{"formula": "orthorhombic La3Cu2Sn7", "sg": "Cmmm, #65", "xc": "DFT (r2SCAN)", "volume of the unit cell [Å³]": 613.9, "number of formula units Z": 2}
{"formula": "trigonal Ag8Cu7Al", "sg": "P3m1, #156", "xc": "DFT-PBE", "volume of the unit cell [Å³]": 244.7, "number of formula units Z": 1, "volume per atom [Å³]": 15.29}
{"formula": "cubic InB3N4", "sg": "P-43m, #215", "xc": "PBE+D3(BJ)", "volume of the unit cell (8 atoms) [Å³]": 64.22}
{"formula": "hexagonal YPdIn", "sg": "P-62m, #189", "xc": "DFT-PBEsol", "volume of the unit cell [Å³]": 190.2, "number of atoms in the cell": 9}
{"formula": "FrCmTe2", "sg": "P63/mmc", "xc": "r2SCAN+rVV10", "volume of the unit cell (8 atoms) [Å³]": 328.3}
{"formula": "Na2AuCoO4", "sg": "Pm", "xc": "SevenNet-0 (machine-learned potential)", "volume of the unit cell [Å³]": 117.8, "number of formula units Z": 1}
{"formula": "tetragonal NbNi2Al3", "sg": "P4/mmm, #123", "xc": "SCAN", "volume of the unit cell [Å³]": 79.10, "number of formula units Z": 1, "volume per atom [Å³]": 13.18}
{"formula": "2H-tin disulfide", "xc": "rVV10", "volume of the unit cell [Å³]": 70.76, "number of formula units Z": 1}
{"formula": "trigonal W2Te", "sg": "P-3m1, #164", "xc": "DFT (LDA)", "volume of the unit cell [Å³]": 158.7, "number of atoms in the cell": 9, "volume per atom [Å³]": 17.63}
{"formula": "tetragonal Cr2Rh3", "sg": "I4/mmm, #139", "xc": "DFT-PBEsol", "volume of the unit cell [Å³]": 126.5, "number of formula units Z": 2}
{"formula": "rhombohedral NaLi2SbBr6", "sg": "R-3, #148", "xc": "PBEsol+D3(BJ)", "volume of the unit cell (hexagonal axes, 30 atoms) [Å³]": 784.9, "volume per atom [Å³]": 26.16}
{"formula": "orthorhombic B2Al2P3Sb", "sg": "Amm2, #38", "xc": "DFT (r2SCAN)", "volume of the unit cell [Å³]": 282.5, "number of formula units Z": 2, "volume per atom [Å³]": 17.66}